| Crystal | Space group | Method | Remark | Result | experiment |
|---|---|---|---|---|---|
| HfAlOx glass (Hf:Al = 55:45) | - | r2SCAN+rVV10 | a learned potential made the glass | density 7.24 g/cm³ | - |
| Mn3FeOs4 | Im-3m | r²SCAN | - | density 15.21 g/cm³; energy above competing phases 84 meV/atom; cohesive energy 5.81 eV/atom; states at Fermi level 0.36 per eV per atom | - |
| In2GaAl2As5 (indium gallium aluminum arsenide) | I-4m2 | r²SCAN | - | density 4.842 g/cm³; mean distance to the nearest neighbour 2.503 Å; lattice constant a 4.127 Å; lattice constant c 29.31 Å; mean distance from the As site to its 4 nearest neighbours 2.533 Å | - |
| Te2S5 | C2 | r2SCAN+rVV10 | - | density 3.36 g/cm³; energy above competing phases 52 meV/atom; cohesive energy 2.86 eV/atom | - |
| Hf2Cu3 | P4/nmm | GGA-PBEsol | - | density 11.80 g/cm³; mean distance to the nearest neighbour 2.648 Å; lattice constant a 3.242 Å; lattice constant c 14.65 Å; mean distance from Hf to its 10 nearest neighbours 2.821 Å | - |
| InSbTe2 | P21/m | r2SCAN+rVV10 | - | density 6.52 g/cm³ | - |
| Eu5Zr3S12 (europium zirconium sulfide) | P-62m | r²SCAN | - | density 5.06 g/cm³ | - |
| amorphous Ge37As17Se46 | - | a learned potential | - | density 4.536 g/cm³; number density 35.972 atoms/nm³; mean coordination 2.927 | - |
| intermetallic LiCu3 | Pm-3m | r²SCAN | - | density 7.11 g/cm³; energy above competing phases 27 meV/atom; cohesive energy 3.32 eV/atom; states at Fermi level 0.30 per eV per atom | - |
| Si–Sb–Te glass (18 at.% Si, 19 at.% Sb and 63 at.% Te) | - | r2SCAN+rVV10 | a learned potential made the glass | density 5.11 g/cm³ | - |
| SrLaMgTaO6 | F-43m | r²SCAN | - | density 6.96 g/cm³ | - |
| Ge–Te–Se glass (16 at.% Ge, 9 at.% Te and 75 at.% Se) | - | r2SCAN+rVV10 | a learned potential made the glass | density 4.371 g/cm³; Young's modulus 14.313 GPa; mean coordination 2.337; mean bond length 2.409 Å; formation energy -0.054 eV/atom | - |
| Ho4HfIr5 | P4/mmm | r²SCAN | - | density 15.70 g/cm³; energy above competing phases 3 meV/atom; states at Fermi level 0.35 per eV per atom | - |
| Ag2CdGeTe4 | I-4 | r2SCAN+rVV10 | - | density 5.97 g/cm³; energy above competing phases 6 meV/atom; cohesive energy 2.89 eV/atom | - |
| dicobalt silicide | I4/mcm | r²SCAN | - | density 7.36 g/cm³; cohesive energy 4.86 eV/atom; states at Fermi level 0.275 per eV per atom | Co2Si (Pnma): density = 7.28 g/cm³ (273 K) |
| Li2LaBiTe4 (lithium lanthanum bismuth telluride) | P2/m | HSE06 | - | density 5.943 g/cm³; mean distance to the nearest neighbour 3.073 Å; lattice constant a 7.521 Å; lattice constant b 4.464 Å; lattice constant c 7.717 Å; β of the conventional cell 109.8 ° | - |